LDA run on NiCl2 (P63mc) (remark: other calculations of this phase find no net moment) finished: total magnetic moment = 2.00 μB per formula unit
r2SCAN+rVV10 run on Rb3Mg2ICl6 (I4/mmm) finished: total spin moment per formula unit = 0.00 μB
r2SCAN+rVV10 run on Cs2HgSnTe4 (I-42m) finished: net magnetic moment = 0.00 μB per formula unit
HSE06+D3 run on AlSeBr (Pca21) finished: magnetic moment = 0.00 μB/formula unit